Simulation summary

We ran r²SCAN on Ni3Zn (C2/m) and found that its cell volume V (Z = 2) is 88.08 Å³ and its volume per atom is 11.01 Å³. When fcc Ag is calculated with r²SCAN, the conventional cell volume (4 atoms) is 69.11 Å³. We ran EAM (force field) on CoNiCu6 (R3m) and found that its unit cell volume (hexagonal axes) is 278.8 Å³, its number of formula units Z is 3 and its volume per atom is 11.62 Å³. When cubic PbZrO3 is calculated with GGA-PBEsol, the cell volume is 71.02 Å³ and the number of atoms in the cell is 5. When Co2HfSi2 (I4/mmm) is calculated with HSE, the volume of the conventional unit cell (10 atoms) is 129.7 Å³. When MgGa2Te2S2 (R-3m) is calculated with HSE06+D3, the unit cell volume (hexagonal axes, 21 atoms) is 518.7 Å³. We ran HSE on ordered W1.5Mo1.5Ni (P4mm) and found that its cell volume (8 atoms) is 114.2 Å³ and its volume per atom is 14.27 Å³. We ran r2SCAN+rVV10 on FePdSnGeS4 (P63mc) and found that its cell volume (16 atoms) is 316.5 Å³. We ran GGA-PBE on KTh2Si6 (P-3m1) and found that its volume of the conventional unit cell is 205.2 Å³ and its number of atoms in the cell is 9. When Mo2RuN3 (P-6m2) is calculated with GGA-PBEsol, the conventional cell volume (6 atoms) is 59.42 Å³. When Mg2HgCd3S3Te3 (P31m) is calculated with r2SCAN+SOC, the unit cell volume is 352.7 Å³ and the number of atoms in the cell is 12. We ran r2SCAN+U on Co2InAlO6 (P-1) and found that its unit cell volume is 222.0 Å³ and its number of formula units Z is 2. When Cd3Zn2Sn (P4/mmm) is calculated with PET-MAD-S 1.6 (machine-learned potential), the unit cell volume is 120.8 Å³ and the number of atoms in the cell is 6. We ran r2SCAN+rVV10 on B3N3H3Br3 (Pnma) and found that its conventional cell volume (Z = 4) is 770.4 Å³. When palmierite-type Ba3Nb2O8 is calculated with DFT-LDA, the volume of the conventional unit cell (hexagonal axes) is 637.5 Å³ and the number of formula units Z is 3. We ran r²SCAN on HfO2 (Pmn21) and found that its unit-cell volume is 66.87 Å³, its number of formula units Z is 2 and its volume per atom is 11.14 Å³. When NbP (P63/mmc) is calculated with GGA-PBE, the unit-cell volume (Z = 2) is 77.64 Å³ and the volume per atom is 19.41 Å³. When RbReO2Cl4 (P1) is calculated with r2SCAN+rVV10, the unit cell volume (Z = 1) is 187.2 Å³. We ran r²SCAN on Li3RhH4 (Cmcm) and found that its cell volume (Z = 4) is 292.8 Å³. When Cs3AuBr2 (Immm) is calculated with GGA-PBEsol, the unit cell volume is 553.3 Å³, the number of atoms in the cell is 12 and the volume per atom is 46.10 Å³. When CsTcO4 (Pnma) is calculated with r²SCAN, the volume of the unit cell (24 atoms) is 487.0 Å³. We ran GGA-PBE on In3GaP3As (Pm) and found that its unit cell volume is 206.0 Å³ and its number of atoms in the cell is 8. We ran GGA-PBE on PtPdCo2Si4 (Pm) and found that its cell volume V (8 atoms) is 107.9 Å³. We ran LAK on YAu2Sn (Fm-3m) and found that its cell volume V (Z = 4) is 362.9 Å³. When Cu3SbTe4 (I-42m) is calculated with PET-OMAD-S (machine-learned potential), the conventional cell volume (Z = 2) is 437.8 Å³. When SnSi7 (I-42m) is calculated with DFT-LDA, the unit cell volume is 342.9 Å³, the number of formula units Z is 2 and the volume per atom is 21.43 Å³. We ran GGA-PBEsol on RhPtNiAl3 (P4mm) and found that its unit cell volume is 78.44 Å³ and its number of formula units Z is 1. We ran GGA-PBEsol on Hf3InB5 (P-6m2) and found that its unit cell volume (18 atoms) is 213.1 Å³. We ran r²SCAN on cristobalite-type BPO4 (I-4) and found that its conventional cell volume (Z = 2) is 125.9 Å³. When La2YHfP4 (P2/m) is calculated with r²SCAN, the unit cell volume (8 atoms) is 188.6 Å³. When InAlO3 (R3c) is calculated with r²SCAN, the cell volume V (hexagonal axes, 30 atoms) is 304.8 Å³ and the volume per atom is 10.16 Å³. When LaFeAsN (P4/nmm) is calculated with r²SCAN, the unit cell volume (8 atoms) is 157.3 Å³.